Compound; Symmetry; Method; Result
KRu2P2; I4/mmm; r²SCAN+rVV10; "density 5.12 g/cm³; cohesive energy 4.99 eV/atom; states at Fermi level 0.43 per eV per atom"
Na2LiDyCl6; R3; r²SCAN; "density 2.92 g/cm³; energy above competing phases 5 meV/atom"
V2SI2; Fddd; r²SCAN; "density 4.76 g/cm³; energy above competing phases 321 meV/atom; cohesive energy 3.69 eV/atom"
Co2VO4; I41/amd; r²SCAN+U; "density 5.26 g/cm³; energy above competing phases 46 meV/atom"
Eu2Si; Pnma; GGA-PBE; "density 6.35 g/cm³; energy above competing phases -1 meV/atom; cohesive energy 3.29 eV/atom; states at Fermi level 0.46 per eV per atom"
Rb2SrMgI6; Cmc21; r²SCAN; "density 3.62 g/cm³; cohesive energy 2.89 eV/atom"
Ba8Ti3SiS16; Pm; r²SCAN; "density 3.83 g/cm³; energy above competing phases 3 meV/atom; cohesive energy 5.00 eV/atom"
HfOS; R-3m; r²SCAN; "density 7.36 g/cm³; energy above competing phases 55 meV/atom"